Simulation summary

SnCuGd3S7 in P63, hexagonal
functional: r2SCAN and HSE06
remark: signs depend on the cell's orientation
piezoelectric strain coefficient (d14): 1.9 pC/N
piezoelectric strain coefficient (d15): 5.3 pC/N
piezoelectric strain coefficient (d31): 9.6 pC/N
piezoelectric strain coefficient (d33): -27.3 pC/N

RbGeIO6 in P312
functional: r2SCAN
remark: signs depend on the cell's orientation
piezoelectric strain coefficient (d14): -1.5 pC/N
piezoelectric strain coefficient (d22): -0.2 pC/N

Ta3SBr7 in Cm, monoclinic
functional: r2SCAN+rVV10 and r2SCAN
remark: signs depend on the cell's orientation
piezoelectric strain coefficient (d31): 0.8 pC/N
piezoelectric strain coefficient (d32): 0.7 pC/N
piezoelectric strain coefficient (d33): -6.1 pC/N
piezoelectric strain coefficient (d35): -0.8 pC/N

In5As3Se3 in Pmm2, orthorhombic
functional: r2SCAN+rVV10 and r2SCAN
remark: signs depend on the cell's orientation
piezoelectric strain coefficient (d15): -5.2 pC/N
piezoelectric strain coefficient (d24): -11.8 pC/N
piezoelectric strain coefficient (d31): 0.3 pC/N
piezoelectric strain coefficient (d32): -1.1 pC/N
piezoelectric strain coefficient (d33): -0.1 pC/N